| Compound | Symmetry | Case | Theory | Remark | Result |
|---|---|---|---|---|---|
| ErPtSb | F-43m | (311) surface, ending in Er over Sb, from the bulk band edges | r2SCAN | 4f levels left out | surface ionisation energy 2.86 eV |
| In4Ca3Ge2 | P-62m, no. 189 | - | r2SCAN | - | mean Bader effective charge QB of Ca 1.37 e; mean Bader effective charge QB of In -0.33 e; mean Bader effective charge QB of Ge -1.40 e |
| Fe2Li3Cl8 | C2/m, no. 12 | - | r2SCAN | - | θCW 1.1 K |
| Pt5Cu | C2/m | (100) surface, 11.6 Å film | optB88-vdW | doubtful: it includes the strain energy of another functional's geometry | surface energy 2.01 J/m^2 |
| AlZr6C | R-3, no. 148 | - | HSE06 | - | average DOS within approximately ±0.2 eV of the Fermi level 0.710 states/eV per atom |
| PuMn2CsBr8 | R-3, no. 148 | - | r2SCAN+U+rVV10 | - | total magnetic moment per atom 0.00 μ_B/atom |
| SnHfMnO6 | P4_2nm, no. 102 | - | r2SCAN+U | - | square root of the c-axis mean-square displacement (MSD) of O at 298 K 0.064 angstrom; rms thermal displacement of O atoms normal to the c axis at 298 K 0.076 angstrom |
| Sn3ZrS7Se | P1, no. 1 | Se_i (q = 0), 24-site supercell, all Δμ = 0 relative to the elemental phases | MACE-MPA-0+D3(BJ) (machine-learned potential) | - | E_f 1.29 eV |
| HgPb2O2Cl2 | C2/m, no. 12 | - | r2SCAN+rVV10 | - | number of electrons in occupied 6s states per Pb atom 1.9; mean energy of the filled lead 6s states measured from the valence band edge -6.01 eV; number of electrons in occupied 6p states per Pb atom 1.0; mean energy of the filled lead 6p states measured from the valence band edge -2.98 eV; number of electrons in occupied 5d states per Hg atom 9.8; mean energy of the filled mercury 5d states measured from the valence band edge -5.87 eV |
| ReTiV2S8 | Amm2, no. 38 | - | r2SCAN+D3(BJ) | - | ρ_calc 4.671 g/cm3; average nearest-neighbor distance 2.352 angstrom; unit-cell edge length a 12.06 angstrom; unit cell dimension b 6.344 angstrom; cell length c 11.02 angstrom |
| CsCrSn2Br8 | P-1 | - | r2SCAN+U+rVV10 | - | me* 2.90 m0 |
| KInVCl6 | P-31c | - | HSE06 | - | maximum absolute site-projected moment within V spheres 2.49 Bohr magnetons |
| rock-salt silver chloride | Fm-3m, no. 225 | - | r2SCAN | - | electron Fröhlich parameter αe 1.72; conduction-band polaron binding energy 39 meV; electron polaron effective mass 0.39 m0; Frohlich coupling strength for holes 3.26; Eb (hole polaron) 76 meV; hole polaron effective mass 1.8 m0 |
| ScMn3O6 | P1, no. 1 | - | r2SCAN | - | E_form -2.46 eV per atom |
| HfZnF6 | R-3, no. 148 | - | PBEsol | - | elastic stiffness constant C33 52.53 GPa; elastic stiffness constant C44 8.87 GPa; Poisson's ratio from the Hill-averaged bulk and shear moduli -0.128; vL (polycrystal) 2.291 km s⁻¹; transverse sound velocity vt of the polycrystalline aggregate 1.709 km s⁻¹; θD^el 217.4 K |
| SrMn3O13P3 | P2_1/m, no. 11 | - | r2SCAN+U | - | modulus of rigidity (G) 43.4 GPa; tensile modulus 111 GPa; Poisson coefficient 0.28; ρ_calc 3.83 g/cm3; B 72.8 GPa; universal anisotropic index 1.8 |
| Ag3NO3Se | R3c, no. 161 | Sn_Ag, 1 of 12 replaced | PBEsol | - | calculated max. energy gap near EF 0.918 eV; calculated ε(lowest unoccupied) − ε(highest occupied) 0.000 eV |
| Ba3SnTeS4 | Cmcm | - | r2SCAN+rVV10 | - | average self-force constant of Ba 53 N/m; average self-force constant of Sn 282 N/m; average self-force constant of Te 55 N/m; average self-force constant of S 104 N/m |
| YMn3B4O12 | R3, no. 146 | 300 K | r2SCAN+U | - | median heat-carrier MFP 20 nm; median group velocity of heat-carrying phonons 3.4 km s⁻¹; τ_median of heat-conducting phonons 5.5 ps |
| RhMn3Hf4 | P2/m, no. 10 | - | r2SCAN | - | C44 68.5 GPa; C55 36.8 GPa; C66 69.2 GPa; C15 21.0 GPa; C25 -12.2 GPa; C35 16.8 GPa |
| Tl2CrFCl3 | Immm | - | PBEsol | doubtful: it relaxed to a cell whose proportions differ from the given one's by over 8% | average DOS within approximately ±0.2 eV of the Fermi level 0.226 states/eV per atom; spin polarization P close to the Fermi level 91.45 %; largest local magnetic moment (spin contribution) 3.212 Bohr magnetons |
| C11H19NO | P2_1, no. 4 | - | r2SCAN+rVV10 | - | principal EFG component Vzz at the O site 15.7 ×10²¹ V/m²; electric field gradient asymmetry η at the oxygen nucleus 0.96; abs(CQ) for O 9.72 MHz; highest O NQR frequency 2.59 MHz; principal EFG component Vzz at the N site -8.08 ×10²¹ V/m²; electric field gradient asymmetry η at the nitrogen nucleus 0.22 |
| m-hafnium oxide | - | (H_i–O_i) defect complex | HSE06 | - | charge-state transition level (+1/-1) referenced to the VBM 2.05 eV; charge-state transition level (+1/-1) under the CBM 3.64 eV; charge-state transition level (-1/-3) referenced to the VBM 4.65 eV; charge-state transition level (-1/-3) under the CBM 1.03 eV |
| V2Pd3S8 | P-3m1, no. 164 | 600 K | r2SCAN+rVV10 | - | third-order force as a percentage of the second-order force for classical thermal displacements 25; 4ph percentage of the scattering rate of heat-carrying modes 16; percentage contribution of tunneling to thermal conductivity 8 |